{"formula": "δ′-NTi2", "xc": "GFN1-xTB (tight binding)", "conventional cell volume (12 atoms) [Å³]": 146.7}
{"formula": "Cs2H5Ir", "sg": "#42", "xc": "r2SCAN", "conventional cell volume (32 atoms) [Å³]": 732.5}
{"formula": "Ga6La2Zn3", "sg": "#189", "xc": "r2SCAN", "conventional cell volume (Z = 1) [Å³]": 218.2}
{"formula": "In3Te2", "sg": "#164", "xc": "r2SCAN", "conventional cell volume (5 atoms) [Å³]": 163.8, "volume per atom [Å³]": 32.76}